First-principles data

glaserite-type K3ScV2O8 (0001) surface / r²SCAN+rVV10 / surface semilocal electron affinity: 2.91 eV / surface semilocal ionisation energy: 6.43 eV
antifluorite Be2C (111) surface / r²SCAN+rVV10 / surface semilocal electron affinity: 1.95 eV / surface semilocal ionisation energy: 3.45 eV
Tl2PbBe2F8 in R-3m, (0001) surface / r²SCAN+rVV10 (remark: the crystal distorts in a learned potential) / surface semilocal electron affinity: 1.59 eV / surface semilocal ionisation energy: 6.59 eV